Simulation summary

r²SCANh run on monoclinic Li₅CuO₃ (space group #10) finished: total spin moment per formula unit = 0.00 μB
r²SCAN+rVV10 run on monoclinic LiN₃ (space group #12) finished: net moment per formula unit = 0.00 μB
PBEsol+SOC run on tetragonal Ru₅Co₄Ni (space group #83) (remark: doubtful; another spin order may be lower) finished: total spin moment per formula unit = 3.44 μB
r²SCAN+rVV10 run on orthorhombic Cs₂CaPt₂ (space group #72) finished: magnetic moment per formula unit = 0.00 μB
r²SCAN+rVV10 run on RbLiSn2 (space group I41/acd) finished: net magnetic moment = 0.00 μB/formula unit
DFT-r2SCAN run on cubic CrCu₃ (space group #225) (remark: not the ground state) finished: total magnetic moment = 3.85 μB/formula unit
DFT-r2SCAN run on hexagonal SrFeO(BO₃) (space group #174) finished: net moment = 0.00 μB/formula unit
r²SCAN+D4 run on trigonal ZrNb₂ (space group #164) finished: total magnetic moment per formula unit = 0.00 μB
r²SCAN+U run on monoclinic RhVO₄ (space group #4) finished: total magnetic moment = 0.00 μB per formula unit
DFT-r2SCAN run on trigonal W₁₀NiC₁₀ (space group #156) finished: net moment per formula unit = 0.00 μB
DFT-r2SCAN run on Nd8PoO3(AsO4)7F (space group P1) (remark: 4f moments left out) finished: total spin moment = 0.00 μB/formula unit
r²SCAN+U run on CsTiO2 (space group I-42d) finished: magnetic moment per formula unit = 0.00 μB
r²SCAN+rVV10 run on tetragonal Fr₄RuO₄ (space group #87) finished: total spin moment = 0.00 μB per formula unit
r²SCAN+rVV10 run on orthorhombic BaAu₂SnS₄ (space group #23) finished: magnetic moment per formula unit = 0.00 μB
r²SCAN+rVV10 run on tetragonal AgBiFe₂O₅ (space group #123) finished: total magnetic moment = 0.00 μB per formula unit
DFT-r2SCAN run on La2SbN (space group P21/m) finished: total spin moment per formula unit = 0.00 μB
DFT-r2SCAN run on orthorhombic Ac₂InSe₄I (space group #55) finished: magnetic moment per formula unit = 0.00 μB
r²SCAN+U+rVV10 run on trigonal Ca₂CoO₂Br₂ (space group #156) finished: net moment per formula unit = 0.00 μB
DFT-r2SCAN run on monoclinic Na₂IrO₃ (space group #12) (remark: the magnetic order is undecided) finished: net moment = 0.00 μB/formula unit
r²SCAN+rVV10 run on rocksalt TiC finished: total magnetic moment = 0.00 μB per formula unit
r²SCAN+rVV10 run on trigonal CsCaNpCl₆ (space group #163) finished: total spin moment per formula unit = 4.00 μB
r²SCAN+D3(BJ) run on ZrVTe4 (space group P2/m) finished: net moment per formula unit = 1.45 μB
TM run on tetragonal VTe₄ (space group #125) (remark: other calculations of this phase find no net moment) finished: net moment = 1.20 μB per formula unit
DFT-r2SCAN run on monoclinic MgNb₃O₈ (space group #8) finished: net moment = 0.00 μB/formula unit